Simulation summary

Hf1 Si6 Ta1 V1 [P2] by OFR2 → density of states within about 0.4 eV of the Fermi energy 0.291 states/eV per atom
Co1 Cr1 Mn1 O4 [Imma] by r²SCAN+U → single-crystal elastic constant C44 85.3 GPa, single-crystal elastic constant C55 88.6 GPa, single-crystal elastic constant C66 42.5 GPa
O as an interstitial at the interface of TiSi(010) on Si(110), 1.59×10¹⁴ per cm² by r²SCAN (remark: a nearly equal site gives another shift; an idealized interface; this method failed its lab check) → ΔSBH for electrons (doped − undoped) 0.06 eV
Ag3 Ca6 Sn5 [Cm] by r²SCAN → G 24.4 GPa, elastic modulus 62.3 GPa, transverse contraction ratio 0.28, crystallographic density D_x 4.98 g/cm^3, bulk modulus (K) 46.3 GPa, universal elastic anisotropy index 0.34
CaFe2Cl6 [C2/m] by r²SCAN+U+rVV10 → principal component of the electric field gradient at the calcium site 1.17 ×10²¹ V/m², η of the EFG at Ca 0.18, unsigned quadrupole coupling constant (QCC) of Ca 1.15 MHz, position of the highest-frequency peak in the calcium NQR spectrum 0.247 MHz, principal component of the electric field gradient at the iron site 20.3 ×10²¹ V/m², η of the EFG at Fe 0.09
Ba2 F2 O2 (110) [C2/m], outermost layer BaF, subsurface O by r²SCAN → directionally averaged tensile surface stress 0.2 N/m
amorphous Ge6Se94 by r²SCAN+rVV10 (remark: a learned potential made the glass) → mass density ρ_m 4.16 g/cm^3
O5 P1 Sb1 [C2/c], p-type transport by HSE06 with spin–orbit coupling → Seebeck coefficient S at room temperature and doping concentration 1e+18 cm⁻³ 714 μV K⁻¹, Seebeck coefficient S at room temperature and doping concentration 1e+19 cm⁻³ 516 μV K⁻¹, Seebeck coefficient S at room temperature and doping concentration 1e+20 cm⁻³ 323 μV K⁻¹, Seebeck coefficient S at room temperature and doping concentration 1e+21 cm⁻³ 150 μV K⁻¹